[r²SCAN] SrCuP2O7 (P21/c): EFG Vzz (Sr) = -3.37 ×10²¹ V/m², asymmetry parameter η of the Sr EFG tensor = 0.47, magnitude of the Sr quadrupole coupling constant = 24.9 MHz, max. NQR freq. (Sr) = 4.07 MHz, EFG Vzz (Cu) = -15.2 ×10²¹ V/m², asymmetry parameter η of the Cu EFG tensor = 0.01
[r²SCAN] Al₄IrY₂Ge₂ (I4/mmm): EFG Vzz (Y) = 0.29 ×10²¹ V/m², asymmetry parameter η of the Y EFG tensor = 0.00, EFG Vzz (Al) = 4.49 ×10²¹ V/m², asymmetry parameter η of the Al EFG tensor = 0.93, magnitude of the Al quadrupole coupling constant = 15.9 MHz, max. NQR freq. (Al) = 4.26 MHz
[r2SCAN+rVV10] PrKS₂ (R3̄m): EFG Vzz (K) = -1.19 ×10²¹ V/m², asymmetry parameter η of the K EFG tensor = 0.00, magnitude of the K quadrupole coupling constant = 1.74 MHz, max. NQR freq. (K) = 0.871 MHz, EFG Vzz (S) = 0.103 ×10²¹ V/m², asymmetry parameter η of the S EFG tensor = 0.00
[r²SCAN] Al₃CuPd₂Sc₃ (P6̄2m): EFG Vzz (Al) = 1.30 ×10²¹ V/m², asymmetry parameter η of the Al EFG tensor = 0.80, magnitude of the Al quadrupole coupling constant = 4.61 MHz, max. NQR freq. (Al) = 1.26 MHz
[r²SCAN] Y2CoIr4Si3 (P-4m2): EFG Vzz (Y) = 2.77 ×10²¹ V/m², asymmetry parameter η of the Y EFG tensor = 0.37, EFG Vzz (Co) = -2.71 ×10²¹ V/m², asymmetry parameter η of the Co EFG tensor = 0.00, magnitude of the Co quadrupole coupling constant = 27.5 MHz, max. NQR freq. (Co) = 5.90 MHz
[r²SCAN] IrCo₂NiSe₈ (P2/m): EFG Vzz (Ni) = 1.61 ×10²¹ V/m², magnitude of the Ni quadrupole coupling constant = 6.32 MHz, max. NQR freq. (Ni) = 3.16 MHz, EFG Vzz (Co) = 1.77 ×10²¹ V/m², asymmetry parameter η of the Co EFG tensor = 0.62
[r2SCAN+rVV10] InSiTe3 (P-31m): EFG Vzz (In) = -1.13 ×10²¹ V/m², asymmetry parameter η of the In EFG tensor = 0.00, magnitude of the In quadrupole coupling constant = 21.2 MHz, max. NQR freq. (In) = 3.53 MHz, EFG Vzz (Si) = -2.73 ×10²¹ V/m², asymmetry parameter η of the Si EFG tensor = 0.00
[r2SCAN+U+rVV10] AgMnSbCl6 (P-31c): EFG Vzz (Ag) = -0.30 ×10²¹ V/m², asymmetry parameter η of the Ag EFG tensor = 0.00, EFG Vzz (Mn) = 0.141 ×10²¹ V/m², asymmetry parameter η of the Mn EFG tensor = 0.00, magnitude of the Mn quadrupole coupling constant = 1.13 MHz, max. NQR freq. (Mn) = 0.338 MHz
[r²SCAN] Pd₈Sb₂P (C2/m): EFG Vzz (Sb) = 5.27 ×10²¹ V/m², asymmetry parameter η of the Sb EFG tensor = 0.74, magnitude of the Sb quadrupole coupling constant = 69.2 MHz, max. NQR freq. (Sb) = 19.1 MHz, EFG Vzz (P) = 4.15 ×10²¹ V/m², asymmetry parameter η of the P EFG tensor = 0.30
[r2SCAN+rVV10] YTlCs₂Cl₆ (P2₁/c): EFG Vzz (Y) = 0.73 ×10²¹ V/m², asymmetry parameter η of the Y EFG tensor = 0.57
[r²SCAN] CuNiBaSi (P6̄m2): EFG Vzz (Ni) = 4.58 ×10²¹ V/m², asymmetry parameter η of the Ni EFG tensor = 0.00, magnitude of the Ni quadrupole coupling constant = 18.0 MHz, max. NQR freq. (Ni) = 8.98 MHz, EFG Vzz (Cu) = 7.61 ×10²¹ V/m², asymmetry parameter η of the Cu EFG tensor = 0.00
[r²SCAN] NiZrAs (P6₃/mmc): EFG Vzz (Zr) = 0.51 ×10²¹ V/m², asymmetry parameter η of the Zr EFG tensor = 0.00, magnitude of the Zr quadrupole coupling constant = 2.18 MHz, max. NQR freq. (Zr) = 0.655 MHz, EFG Vzz (Ni) = -1.33 ×10²¹ V/m², asymmetry parameter η of the Ni EFG tensor = 0.00